DFT results

MoI2 (Cmce) by r²SCAN+D4 → magnetic moment per formula unit 0.00 μB
Ni2InGaO5 (P2) by r²SCAN+U → net magnetic moment 1.00 μB/formula unit
BONH2 (P1) by r2SCAN → magnetic moment 0.00 μB/formula unit
inverse trirutile Cr2WO6 (P4_2/mnm) by PBE → total magnetic moment 0.00 μB per formula unit
MoReSSe3 (P3m1) by PBE+D3(BJ) → total moment μ_tot 0.18 μB per formula unit
Na3Fe3TeO8 (C2/m) by PBE+U (remark: another spin order may be lower) → total moment μ_tot 13.00 μB per formula unit
Ag2FeGaS4 (I-4) by r²SCAN+rVV10 → magnetic moment per formula unit 0.00 μB
InBi2Cl (R3m) by r2SCAN → total moment μ_tot 0.00 μB per formula unit
BaHgSn (P6_3/mmc) by r2SCAN → magnetic moment per formula unit 0.00 μB
Cu3FeGaRh3O9 (P3m1) by HSE06 (remark: the magnetic order is undecided) → total magnetization per formula unit 0.00 μ_B
LiCu3Se3 (Pmmn) by r²SCAN+rVV10 → total magnetic moment 0.00 μB/formula unit
ScAl3N4 (Amm2) by r2SCAN → magnetic moment per formula unit 0.00 μB
NaFe4In2SbO12 (R3) by r²SCAN+U → total magnetic moment 0.00 μB per formula unit
Mn4Sb3As (P-6m2) by PBE → magnetic moment per formula unit 12.44 μB
La5Au2O2 (Fmmm) by r²SCAN+rVV10 → net magnetic moment 0.64 μB per formula unit
In4GeBi2Te (I-42m) by r²SCAN+rVV10 → magnetic moment per formula unit 0.00 μB
Ba(N3)2 (I4/mmm) by HSE06 → total spin moment 0.00 μB per formula unit
YMg3AsP2 (P6_3mc) by r2SCAN → net moment 0.00 μB/formula unit
Ag3SI (R3) by r²SCAN+rVV10 → magnetic moment 0.00 μB per formula unit
Mo2MnB2 (P4/mbm) by r2SCAN → total magnetic moment 0.00 μB per formula unit
Mn5SbAs4 (Immm) by PBEsol+SOC (remark: another spin order may be lower) → net magnetic moment 18.89 μB/formula unit
Tm2SiO5 (C2/c) by HSE06 (remark: 4f moments left out) → total moment μ_tot 0.00 μB per formula unit
LiScCoSn (F-43m) by r2SCAN → total moment μ_tot 0.00 μB per formula unit
BaMoF6 (R-3m) by r2SCAN (remark: another spin order may be lower) → net moment per formula unit 2.0 μB